DFT results

At the r2SCAN level, Ge2Ni (space group C2/m, no. 12) (+3% uniaxial deformation along [100]) shows a longest distance from Ni to its first shell of neighbours of 2.607 Å and a mean transverse strain of -0.911 %. At the r2SCAN level, Y3ReO7 (space group C2221) shows a nearest neighbours (Re–O) of 1.89 Å and a nearest neighbours (Y–O) of 2.21 Å. At the r2SCAN+rVV10 level, AsGa2LiS2 (space group I-4m2, no. 119) shows a shear modulus of 30 GPa and a Young's modulus of 77 GPa. According to r2SCAN, Rh2ScY (space group P4/mmm, no. 123) has a permittivity at 633 nm (ε1) of -4.8 and a permittivity at 633 nm (ε2) of 10.